Task: estimate the SevenNet-0 (machine-learned potential) result for La$_4$Sn$_3$PbO$_4$ (space group I4mm).
Answer: isotropic aggregate V$_S$ 1.493 km s⁻¹ and Debye temperature Θ$_D$ from the average sound velocity 173.7 K